Calculated properties

## Rb2ReBr2Cl4 (I4/mmm, tetragonal)
r2SCAN+rVV10 results
hole mass (in the ab plane): 1.6 m_e

## Pr(HCO2)3 (R3m, rhombohedral)
DFT-r2SCAN results
hole mass (along c): 0.80 m_e

## CuInI4 (I-4)
r2SCAN+rVV10 results
hole mass (in the ab plane): 1.9 m_e
hole mass (along c): 1.8 m_e

## CsCr(SO4)2 (P-3, trigonal)
r2SCAN+U results
hole mass (in the ab plane): 10 m_e

## C7H12AlBCl6N2 (P21)
r2SCAN+rVV10 results
hole mass (at 2° from a): 25 m_e

## C13H18BrNO2 (P-1, triclinic)
r2SCAN+rVV10 results
hole mass (at 10° from [1−11]): 8.3 m_e
hole mass (at 27° from a): 19 m_e
hole mass (at 15° from the normal to the ac plane): 30 m_e

## Ag2TeO4 (C2/c)
DFT-r2SCAN results
hole mass (along b): 4.0 m_e
hole mass (at 24° from [10−1]): 4.5 m_e
hole mass (along [101]): 11 m_e